DFT results

Formula	Space group	Method	Colour CIELAB (L*)	Colour CIELAB (a*)	Colour CIELAB (b*)	Colour CIELAB (C*)
Pt2 Sc3 Si4	C2/m	r2SCAN	77	1	5	5
Al1 Mg14 Zn1	Amm2	r2SCAN	96	0.00	0.00	0.00
C1 La4 O1 S2	P2/m	r2SCAN	50	8	1	8
As2 Cu1 Se1	P3m1	r2SCAN+rVV10	68	-2	2	3
La2PdPt3Ge4	P-4m2	r2SCAN	73	6	3	7
Ag1 Ba1 Cd2	Cmcm	r2SCAN	80	1	-3	4
Ga2 Sn1 Ta5	I4/mcm	r2SCAN	74	1	1	2
Fe1 Ni2	Cmcm	r2SCAN	85	0.00	3	3
Ni1 Ru2	Cmcm	r2SCAN	88	1	1	1
In7 Sn1	Fm-3m	r2SCAN	96	0.00	0.00	0.00
B4 Ni6 Sc1	I-42m	r2SCAN	79	4	7	8
Cu4 Ge1	Imma	r2SCAN	84	-1	10	10